Computed values

CdZnSn2As4 [I-4], at 3 GPa by HSE06 hybrid DFT → theoretical minimum direct energy gap 0.685 eV